First-principles data

dicalcium plumbide (Ca₂Pb) [Pnma], temperature: 600, bands: hse06, carriers: electrons, doping: 19 / r2SCAN's bands fitted to HSE06's (with spin-orbit coupling) / electronic band gap used (HSE06 hybrid functional, spin-orbit effects included) 0.22 eV
Pb3(AsO4)2 [P21/c], temperature: 900, bands: hse06, carriers: electrons, doping: 19 / r2SCAN's bands fitted to HSE06's (with spin-orbit coupling) / electronic band gap used (HSE06 hybrid functional, spin-orbit effects included) 4.42 eV
SrGa₄Se₇ [Pc], temperature: 900, bands: hse06, carriers: holes, doping: 19 / r2SCAN's bands fitted to HSE06's (with spin-orbit coupling) / electronic band gap used (HSE06 hybrid functional, spin-orbit effects included) 2.55 eV
NaGaSb4 [Pnma], temperature: 600, bands: hse06, carriers: electrons, doping: 19 / r2SCAN's bands fitted to HSE06's (with spin-orbit coupling) / electronic band gap used (HSE06 hybrid functional, spin-orbit effects included) 0.49 eV
barium diselenide (BaSe₂) [C2/c], temperature: 600, bands: hse06, carriers: electrons, doping: 19 / r2SCAN's bands fitted to HSE06's (with spin-orbit coupling) / electronic band gap used (HSE06 hybrid functional, spin-orbit effects included) 1.56 eV
BeZnSn₂As₄ [I4̄], temperature: 300, bands: hse06, carriers: electrons, doping: 19 / r2SCAN's bands fitted to HSE06's (with spin-orbit coupling) / electronic band gap used (HSE06 hybrid functional, spin-orbit effects included) 1.09 eV
Mo₃Sb₅Te₂ [I4/mmm], temperature: 600, bands: hse06, carriers: holes, doping: 19 / r2SCAN's bands fitted to HSE06's (with spin-orbit coupling) / electronic band gap used (HSE06 hybrid functional, spin-orbit effects included) 1.14 eV
MgCd2ZnO4 [Imma] / r2SCAN's bands fitted to HSE06's (with spin-orbit coupling) / electronic band gap used (HSE06 hybrid functional, spin-orbit effects included) 1.92 eV
KInSb₄ [Pnma], temperature: 600, bands: hse06, carriers: electrons, doping: 19 / r2SCAN's bands fitted to HSE06's (with spin-orbit coupling) / electronic band gap used (HSE06 hybrid functional, spin-orbit effects included) 0.58 eV
PtGeTe [P213], temperature: 300, bands: hse06, carriers: holes, doping: 19 / r2SCAN's bands fitted to HSE06's (with spin-orbit coupling) / electronic band gap used (HSE06 hybrid functional, spin-orbit effects included) 0.54 eV
Mg₃CdO₄ [Pmn2₁] / r2SCAN's bands fitted to HSE06's (with spin-orbit coupling) / electronic band gap used (HSE06 hybrid functional, spin-orbit effects included) 3.72 eV
AlWO₄ [C2/m] / r2SCAN's bands fitted to HSE06's (with spin-orbit coupling) / electronic band gap used (HSE06 hybrid functional, spin-orbit effects included) 2.30 eV